Computed values

Compound & Symmetry & Case & Theory & Result \\
\hline
LaBiCu$_2$O$_2$Se$_2$ & P4mm, #99 & substitutional N impurity at the O site (NO), at the chemical potential limit most favorable to the defect & r2SCAN with HSE06 band edges & E$_f$(q = 0, E$_F$ = E$_{VBM}$) 3.23 eV; E$_f$(q = -1, E$_F$ = E$_{VBM}$) 3.24 eV \\
Zr$_3$N(11$\bar{2}$2) & P6$_3$22, #182 & - & LDA & E$_{surf}$ 2.23 J/m2 \\